enargite-type Cu3PSe4; PBEsol; unit cell volume: 320.2 Å³; number of atoms in the cell: 16
H4MgCdO4 in P1, no. 1; r2SCAN; unit cell volume: 88.92 Å³; number of formula units Z: 1
Co2PtNi2Al5 in P4mm, no. 99; mBEEF; unit cell volume: 119.0 Å³; number of formula units Z: 1
ScTiNbAu in P4mm, no. 99; PBEsol; unit cell volume: 71.06 Å³; number of formula units Z: 1; volume per atom: 17.77 Å³
La3NiO6 in C2/m, no. 12; r²SCAN+U; unit cell volume (20 atoms): 322.8 Å³; volume per atom: 16.14 Å³
Cu2CdI4 in P-42m, no. 111; r²SCAN+rVV10; unit cell volume: 226.0 Å³; number of atoms in the cell: 7
Nb3MnC in Cm, no. 8; r2SCAN; unit cell volume (Z = 2): 155.4 Å³
Pb2HfGeN4 in Cm, no. 8; PBEsol; unit cell volume (16 atoms): 257.5 Å³
PbGa in I-4m2, no. 119; SCAN; unit cell volume: 100.7 Å³; number of atoms in the cell: 4; volume per atom: 25.17 Å³
Eu6ReO12 in R-3, no. 148; r2SCAN; unit cell volume (hexagonal axes): 828.2 Å³; number of formula units Z: 3; volume per atom: 14.53 Å³
CaZnIn in C2/m; r2SCAN; unit cell volume: 284.4 Å³; number of atoms in the cell: 12
ordered Ga0.5Al0.5As0.5Sb0.5 in P3m1, no. 156; PBE; unit cell volume: 106.7 Å³; number of atoms in the cell: 4; volume per atom: 26.68 Å³